First-principles data

Task: estimate the r2SCAN result for Ag₅AuF₆ (C2/m).
Answer: density 7.87 g/cm³

Task: estimate the r2SCAN result for SrNiZn₂ (R3m) (lattice fixed to that of SrNiCu₂).
Answer: lowest optical phonon at the zone centre (negative if imaginary) 80.32 cm⁻¹

Task: estimate the r2SCAN result for Ge₄SiC (P3m1) (P = 5 GPa).
Answer: density of states within about 0.2 eV of the Fermi level 0.121 states/eV per atom

Task: estimate the EAM (force field) result for Ti₅Co₆Ni (Immm) (remark: doubtful: it relaxed to a cell whose proportions differ from the given one's by over 8%; without LO-TO splitting).
Answer: top optical phonon 314 cm⁻¹

Task: estimate the r2SCAN result for CaRu₂GeAs (I4mm).
Answer: states at the Fermi level 0.53 per eV per atom

Task: estimate the rev-vdW-DF2 result for PdSiSe₃ (C2/m) ([100] axis strained uniaxially by +1%).
Answer: hole mass (harmonic mean over directions) 1.342 m_e, energy relative to the unstrained cell 0.158 meV/atom and uniaxial stress, positive in tension 0.238 GPa

Q: What does r2SCAN+rVV10 give for InAt2 (Pnna)?
A: The volume is 44.8 Å³ per atom.

Task: estimate the TPSS result for a neutral Te vacancy (next to 1 Be) in BeCd2HgTe4 (Pmm2) (32-atom cell).
Answer: theoretical widest gap near the Fermi level 1.096 eV and theoretical gap between filled and empty levels 1.096 eV

Q: What does r2SCAN+rVV10 give for Ba₅CaTe₆ (C2/m)?
A: The elastic constant (C46) is 10.6 GPa.

Q: What does r2SCAN give for V2Pd5 (C2/c)?
A: The net moment is 0.45 μB per atom.

Q: What does HSE06 give for a SrZnNiF₆(101̄1) slab (P3̄1c) (F-terminated, with F and Zn beneath, from the bulk band edges)?
A: The surface ionization energy is 8.14 eV.

Task: estimate the WC result for TaW3 (Immm) (remark: doubtful: it includes the strain energy of another functional's geometry).
Answer: energy of formation -0.09 eV per atom

Q: What does AM05+U give for Au₂Ni₂TeO₆ (C2/m) (remark: not the ground state)?
A: The net moment is 0.36 μB per atom.

Q: What does PET-MAD-S 1.6 (machine-learned potential) give for Ag₂SiSe₃ (Cc) (P = 1.5 GPa)?
A: The volume is 22.9 Å³ per atom.

Task: estimate the r2SCAN+rVV10 result for Na₂LiY₃Se₆ (C2/m).
Answer: rms displacement along one axis at 0 K (Na) 0.070 Å, rms displacement along one axis at 0 K (Li) 0.132 Å, rms displacement along one axis at 0 K (Y) 0.041 Å and rms displacement along one axis at 0 K (Se) 0.043 Å

Q: What does r2SCAN give for Na₂AgAs (Cmcm) (evaluated at temperature T = 300 K)?
A: The cubic forces at classical thermal displacements percent of harmonic is 25, the four phonon percent of heat carrying phonons scattering is 13 and the tunnelling percent of conductivity is 12.

Task: estimate the an optimally tuned hybrid (PBE-based) result for NaYMgWO₆ (Pc).
Answer: tuned share of exact exchange at short range 25.1 % and spread of the Wannier function that it's tuned on 1.08 Å²

Task: estimate the r2SCAN result for Rb₂Pd₃US₆ (Fmmm).
Answer: magnetisation 0.076 T

Q: What does HSE06 give for ZrSnTaSe₄Te₂ (Cm)?
A: The density of states within about 0.4 eV of the Fermi level is 0.204 states/eV per atom.

Q: What does r2SCAN+rVV10 shifted to the HSE06 gap give for SnSb₄Se₇ (P3̄m1)?
A: The refractive index at long wavelengths is 5.10, the electronic permittivity is 26.0, the refractive index at 589 nm is 5.62, the birefringence at long wavelengths is 0.255, the birefringence at 589 nm is 0.890 and the onset of direct absorption at 1 per μm is 0.64 eV.

Q: What does PET-OMat-S (machine-learned potential) give for Zn₂PdPt₃Si₄ (C2)?
A: The shear modulus (Hill average) is 52.52 GPa, the Young's modulus (Hill average) is 139.6 GPa, the highest zone-centre vibration of the computed cell is 415.8 cm⁻¹, the energy of mixing from ZnPt2Si2 and ZnPd2Si2 in the C2/m structure is -5.496 meV/atom, the Poisson's ratio (Hill average) is 0.329 and the longitudinal speed of sound in a polycrystal is 4.662 km/s.

Task: estimate the r2SCAN result for Nb₂Mn₃Sn (P6₃/mmc).
Answer: nearest neighbours (Mn–Mn) 2.41 Å, nearest neighbours (Mn–Sn) 2.65 Å and nearest neighbours (Nb–Sn) 3.01 Å

Task: estimate the r2SCAN result for Ba₅Mg₂Zn (Pbam).
Answer: states at the Fermi level per eV per atom of its element (Ba 5d) 1.08 and states at the Fermi level per eV per atom of its element (Zn 3d) 0.005

Q: What does r2SCAN give for ZnSc₆S₅ (C2/m)?
A: The elastic constant (C44) is 78.3 GPa, the elastic constant (C55) is 77.2 GPa, the elastic constant (C66) is 61.5 GPa, the elastic constant (C15) is -21.3 GPa, the elastic constant (C25) is 22.2 GPa and the elastic constant (C35) is 0.2 GPa.